We ran r2SCAN meta-GGA on the (100) surface of MnAu in P4/mmm (ending in Mn over Au) and found that its work function Φ is 3.5 eV. When tetragonal AuGa<sub>7</sub>Sr<sub>2</sub> (112) in P4mm (outermost layer 2 Ga, subsurface Sr<sub>2</sub>Ga<sub>4</sub>) is calculated with r2SCAN meta-GGA, the work function Φ is 3.9 eV. We ran r2SCAN meta-GGA on tetragonal As<sub>2</sub>GeHf<sub>2</sub>Si (001) in P-4m2 and found that its work function Φ is 5.1 eV. When cubic AsPdSe (210) in P2<sub>1</sub>3 (outermost layer As, subsurface As and 2 Pd) is calculated with r2SCAN meta-GGA, the work function Φ is 5.0 eV. When tetragonal AgGaTe<sub>2</sub> (100) in P-4m2 (outermost layer GaTe, subsurface AgTe) is calculated with r2SCAN+rVV10, the work function Φ is 4.3 eV. When the (100) surface of Ba3Zn4Si2 in C2/m (ending in half a plane of Ba over Zn and Si) is calculated with r2SCAN meta-GGA, the work function Φ is 2.6 eV. When rhombohedral Au<sub>3</sub>InSc<sub>4</sub> (11-20) in R-3m (9.6 Å thick) is calculated with HSE06 hybrid DFT, the work function Φ is 3.8 eV. We ran r2SCAN+SOC on cubic Mo<sub>2</sub>NbW (110) in F-43m (4.5 Å thick) and found that its work function Φ is 4.4 eV. When the (001) surface of Er3CoSi3 in C2/m (ending in Er over Si) is calculated with r2SCAN meta-GGA, the work function Φ is 3.1 eV. When tetragonal CoMn<sub>4</sub>Ti<sub>5</sub> (110) in P4/mmm (4.2 Å thick) is calculated with DFT (PBEsol), the work function Φ is 4.2 eV. We ran r2SCAN meta-GGA on tetragonal Co<sub>3</sub>Fe (001) in P4/mmm (outermost layer Co, subsurface Fe, Co and Fe) and found that its work function Φ is 4.0 eV. We ran r2SCAN meta-GGA on the (110) surface of Sr6Mg23 in Fm-3m (ending in 2 Mg over 2 Sr) and found that its work function Φ is 3.2 eV. When hexagonal Al<sub>2</sub>LaPt<sub>3</sub> (11-21) in P6/mmm (outermost layer a half-occupied layer of Pt, subsurface LaPt<sub>2</sub>Al<sub>2</sub>) is calculated with r2SCAN meta-GGA, the work function Φ is 3.9 eV. When the (11-20) surface of Fe4RhAl2 in R-3m is calculated with r2SCAN meta-GGA, the work function Φ is 4.7 eV. We ran r2SCAN meta-GGA on monoclinic Bi<sub>2</sub>Ni<sub>3</sub>S<sub>2</sub> (001) in C2/m (NSP calculation) and found that its work function Φ is 4.5 eV. When C11b NbSi<sub>2</sub> (105) is calculated with r2SCAN meta-GGA, the work function Φ is 4.3 eV. As measured, NbSi2 (P6222) has a work function of 4.34 eV. When orthorhombic Al<sub>3</sub>CoV<sub>12</sub> (010) in Pmmm (outermost layer V, subsurface V<sub>4</sub>Al<sub>2</sub>) is calculated with r2SCAN meta-GGA, the work function Φ is 4.2 eV. We ran r2SCAN meta-GGA on the (10-13) surface of hexagonal FeGe in P6/mmm and found that its work function Φ is 4.7 eV. We ran DFT (PBEsol) on tetragonal GeRu<sub>2</sub>SiY (100) in I4mm (6.2 Å thick) and found that its work function Φ is 4.4 eV. When monoclinic Co<sub>3</sub>IrP<sub>2</sub>Si<sub>2</sub> (100) in P2<sub>1</sub> (NSP calculation) is calculated with r2SCAN meta-GGA, the work function Φ is 4.9 eV. We ran r2SCAN meta-GGA on the (109) surface of Hf5Zn4 in I4/mmm and found that its work function Φ is 4.3 eV. When orthorhombic BCoMn (111) in Pnma is calculated with r2SCAN meta-GGA, the work function Φ is 4.6 eV. When the (001) surface of TiRu2Ga2 in I4/mmm is calculated with r2SCAN meta-GGA, the work function Φ is 3.6 eV. We ran BEEF-vdW on the (010) surface of MgRuGa2 in P21/c (3.7 Å film) and found that its work function Φ is 4.0 eV.